formula	space group	method	result
Zr3Ir2CuAl3	P-62m	DFT-PBEsol	volume of the unit cell (Z = 1) 150.8 Å³; volume per atom 16.76 Å³
AlRuCe₂O₆	No. 123	DFT-PBEsol	volume of the unit cell (10 atoms) 111.4 Å³
cubic SnK₂Br₆	-	vdW-DF-cx	volume of the unit cell 1175 Å³; number of atoms in the cell 36
ordered inverse spinel SnZn₂O₄	No. 91	DFT-r2SCAN	volume of the unit cell 324.0 Å³; number of formula units Z 4; volume per atom 11.57 Å³
Cd₃MgSTe₃	No. 160	DFT (LDA)	volume of the unit cell (hexagonal axes) 739.4 Å³; number of formula units Z 3; volume per atom 30.81 Å³
TaMoCN	P3m1	DFT-r2SCAN	volume of the unit cell 42.74 Å³; number of atoms in the cell 4; volume per atom 10.69 Å³
Bi₂PbAg₂Ba₂Te₄	No. 166	r2SCANh	volume of the unit cell (hexagonal axes) 1211 Å³; number of formula units Z 3; volume per atom 36.70 Å³
ScSb₃Se₄Te₂	No. 160	PBE+D3(BJ)	volume of the unit cell (hexagonal axes) 813.6 Å³; number of formula units Z 3
NaAuRe2O8	I-4	PET-MAD-S 1.6 (machine-learned potential)	volume of the unit cell (Z = 2) 337.6 Å³
Co₂La₂GeSi	No. 99	MACE-MPA-0 (machine-learned potential)	volume of the unit cell 121.9 Å³; number of formula units Z 1
YSc3AlN5	Imm2	DFT-r2SCAN	volume of the unit cell 230.7 Å³; number of formula units Z 2; volume per atom 11.54 Å³
PdLi₃Pt₆	No. 6	PET-OMat-S (machine-learned potential)	volume of the unit cell 146.3 Å³; number of atoms in the cell 10